Compound; Space group; Method; Remark; Result
Zn2TaN3; Cmc2_1; HSE06; -; total spin moment per formula unit 0.00 μB
MgCd3Te4; P-4m2; r²SCAN+rVV10; -; total spin moment 0.00 μB per formula unit
Co5Al4Ge; P4/mmm; PBEsol+SOC; other calculations of this phase find no net moment; magnetic moment 1.17 μB per formula unit
Ag3Cu3P2S8; P1; r²SCANh; -; net magnetic moment 0.00 μB/formula unit
Tl3TcF7; Cm; r²SCAN+rVV10; -; M_tot 0.00 μB per formula unit
Tl3NiO6; Cmc2_1; r²SCAN+U; -; M_tot 0.00 μB per formula unit
SrFe2SiO5; P4/nmm; r²SCAN+U; -; total magnetic moment per formula unit 0.00 μB
Rb2RuTa3O12; R-3m; r²SCAN; -; magnetic moment 1.00 μB per formula unit